We ran a learned potential, harmonic, at constant volume, on a structure that the potential relaxed and DFT didn't on BiCl3 (space group P-3) and found that its harmonic heat capacity at 298 K by a learned potential is 94.4 J/(mol K). Measurements on BiCl3 (phase not stated) find a heat capacity of 105 J/(mol K) (298 K).